First-principles data

| Compound | Symmetry | Functional | Remark | Enthalpy of mixing ΔH_mix from the I-4 end members Na2CdSnS4 and Na2CdSnSe4 [meV/atom] |
|---|---|---|---|---|
| CdNa2S3SeSn | #1 | r2SCAN+D3(BJ) | doubtful: it includes the strain energy of another functional's geometry | 0.674 |